First-principles data

pyroxene-type BiGaO₃ by HSE06 with independent particles -> Abbe number from the HSE06 band structure 24.4, electronic dielectric constant ε∞ (HSE06, IPA) 4.35, linear absorption coefficient at a wavelength of 248 nm from HSE06 hybrid-functional bands 21.32 per μm